{"compound": "Sc5CN4", "space_group": "I4/m", "method": "phonons alone in r2SCAN, at 300 K", "electronic mean free path ℓ at T = 300 K [nm]": 13.4, "intrinsic (phonon-limited) resistivity ρ at 300 K [μΩ cm]": 17.15}